{"compound": "CuNiHf4", "space_group": "P4/mmm", "method": "DFT (r2SCAN)", "lowest optical phonon at the zone centre (negative if imaginary) [cm⁻¹]": 51.05}
{"compound": "Cu3Ni(110)", "space_group": "P4/mmm", "system": "slab thickness = 3.5 Å", "method": "DFT-PBEsol", "spin polarisation near the Fermi level [%]": -56.23, "largest spin moment on one atom [μB]": 0.391}
{"compound": "Cs3SbS3", "space_group": "R3m", "method": "DFT (r2SCAN)", "electron effective mass [electron masses]": 0.79}
{"compound": "C18H10S4", "space_group": "P-1", "system": "at 8 GPa", "method": "GW (G₀W₀@r2SCAN)", "calculated band gap [eV]": 1.19}